DFT (r2SCAN) gives YTiC2 (space group P63/mmc) a K_0 of 178 GPa. DFT (r2SCAN) predicts that ScZrCoNi (space group F-43m) has a K_0 of 120 GPa. DFT (r2SCAN) gives AlCo2ScY (space group Imm2, No. 44) a K_0 of 94 GPa. SevenNet-0+D3(BJ) (machine-learned potential) gives In7PAs6 (space group R3m) a K_0 of 52 GPa. DFT (PBEsol) predicts that Cu3Ti (space group Fm-3m, No. 225) has a K_0 of 161 GPa. MACE-MPA-0 (machine-learned potential) gives Co4MnSc (space group F-43m, No. 216) a K_0 of 123 GPa. DFT (r2SCAN) predicts that Ni2Fe5 (space group R-3m, No. 166) has a K_0 of 181 GPa. DFT (r2SCAN) gives ordered TiGe0.75Si0.25 (space group P2_1/m, No. 11) a K_0 of 141 GPa.